With HSE06+SOC, we obtain for mobile electrons in maximum microcline (KAlSi3O8) a S (600 K, doping 1e+18 cm⁻³) of -495 μV K⁻¹, a S (600 K, doping 1e+19 cm⁻³) of -299 μV K⁻¹ and a S (600 K, doping 1e+20 cm⁻³) of -124 μV K⁻¹.
Calculations on mobile electrons in Zn6VO4(PO4)3 [P1] with HSE06+SOC (remark: The electrons are so heavy that they may hop rather than move in bands, which the calculation assumes) yield a S (600 K, doping 1e+18 cm⁻³) of -761 μV K⁻¹, a S (600 K, doping 1e+19 cm⁻³) of -563 μV K⁻¹, a S (600 K, doping 1e+20 cm⁻³) of -364 μV K⁻¹ and a S (600 K, doping 1e+21 cm⁻³) of -160 μV K⁻¹.
Calculations on mobile electrons in La3AgSnS7 [P63] with r²SCAN+SOC yield a S (600 K, doping 1e+18 cm⁻³) of -716 μV K⁻¹, a S (600 K, doping 1e+19 cm⁻³) of -518 μV K⁻¹, a S (600 K, doping 1e+20 cm⁻³) of -320 μV K⁻¹ and a S (600 K, doping 1e+21 cm⁻³) of -122 μV K⁻¹.
Calculations on hole carriers in CaTiWO6 [P-31c] with r²SCAN+SOC yield a S (600 K, doping 1e+18 cm⁻³) of 813 μV K⁻¹, a S (600 K, doping 1e+19 cm⁻³) of 615 μV K⁻¹, a S (600 K, doping 1e+20 cm⁻³) of 416 μV K⁻¹ and a S (600 K, doping 1e+21 cm⁻³) of 220 μV K⁻¹.
Calculations on electrons in Bi3SeS3 [P21/m] with r²SCAN+SOC (remark: The undoped crystal's own electrons and holes change the coefficient by 10 μV/K or more up to 10²¹ per cm³ at 300 K, up to 10²¹ at 600 K and up to 10²¹ at 900 K, and the second set's often at heavier doping and lower temperature too. Those values, of which some even have their sign reversed, hang on the overlap, and on giving electrons and holes the same relaxation time. r2SCAN can close a real gap. HSE06 gives these bands no gap) yield a S (600 K, doping 1e+18 cm⁻³) of -7 μV K⁻¹, a S (600 K, doping 1e+19 cm⁻³) of -7 μV K⁻¹, a S (600 K, doping 1e+20 cm⁻³) of -6 μV K⁻¹ and a S (600 K, doping 1e+21 cm⁻³) of -1 μV K⁻¹.
Calculations on holes in Ag2CdSnSe2S2 [Fmm2] with r²SCAN+SOC (remark: The undoped crystal's own electrons and holes change the coefficient by 10 μV/K or more up to 10¹⁹ per cm³ at 600 K and up to 10²⁰ at 900 K, and the second set's often at heavier doping and lower temperature too. Those values, of which some even have their sign reversed, hang on the gap, and on giving electrons and holes the same relaxation time. r2SCAN usually makes a gap too narrow. HSE06 gives these bands a gap of 0.91 eV) yield a S (600 K, doping 1e+18 cm⁻³) of 25 μV K⁻¹, a S (600 K, doping 1e+19 cm⁻³) of 418 μV K⁻¹, a S (600 K, doping 1e+20 cm⁻³) of 260 μV K⁻¹ and a S (600 K, doping 1e+21 cm⁻³) of 125 μV K⁻¹.
With r²SCAN+SOC, we obtain for hole carriers in KTlO2 [R-3m] (remark: The undoped crystal's own electrons and holes change the coefficient by 10 μV/K or more up to 10¹⁸ per cm³ at 900 K, and the second set's often at heavier doping and lower temperature too. Those values hang on the gap, and on giving electrons and holes the same relaxation time. r2SCAN usually makes a gap too narrow. HSE06 gives these bands a gap of 2.04 eV) a S (600 K, doping 1e+18 cm⁻³) of 848 μV K⁻¹, a S (600 K, doping 1e+19 cm⁻³) of 649 μV K⁻¹, a S (600 K, doping 1e+20 cm⁻³) of 452 μV K⁻¹ and a S (600 K, doping 1e+21 cm⁻³) of 260 μV K⁻¹.
With r²SCAN+SOC, we obtain for mobile electrons in AgIn3As2S2 [P-4m2] (remark: The undoped crystal's own electrons and holes change the coefficient by 10 μV/K or more up to 10¹⁸ per cm³ at 600 K and up to 10¹⁹ at 900 K, and the second set's often at heavier doping and lower temperature too. Those values hang on the gap, and on giving electrons and holes the same relaxation time. r2SCAN usually makes a gap too narrow) a S (600 K, doping 1e+18 cm⁻³) of -152 μV K⁻¹ and a S (600 K, doping 1e+19 cm⁻³) of -94 μV K⁻¹.